According to r2SCAN, lanthanum scandium sulfide (LaScS3) (Pnma) (temperature: 300 K) has a lattice contribution to the thermal conductivity along a within one grain of size 100 nm of 1.2 W m-1 K-1, a phonon thermal conductivity in the b direction inside one 100 nm grain of 2.4 W m-1 K-1 and a lattice thermal conductivity along the c axis within a single 100 nm grain of 1.4 W m-1 K-1.